Calculated properties

Rb₆Te₂O₉ (space group C2/c) by DFT-r2SCAN -> hole effective mass at 12° from the c* axis 14 mₑ, hole effective mass along the b axis 39 mₑ
lead cadmium nickel oxide (PbCdNiO₄) (space group Imma) by r²SCAN+U -> effective mass of holes in the a direction 0.76 mₑ, hole effective mass along the b axis 17 mₑ
Sr2(NO3)(OH)3 (space group P-62m) by DFT-r2SCAN -> hole effective mass mh* in the (001) plane 32 mₑ, hole effective mass along c 2.2 mₑ
C₁₆H₂₀O₂P₂ (space group P2₁/c) by r²SCAN+rVV10 -> hole effective mass along the b axis 3.7 mₑ, effective mass of holes in the a direction 3.8 mₑ, mh* (⊥ ab plane) 44 mₑ
lithium thallium niobium sulfide (Li₂TlNbS₄) (space group I-42m) by DFT-r2SCAN -> hole effective mass mh* in the (001) plane 0.61 mₑ, hole effective mass along c 1.1 mₑ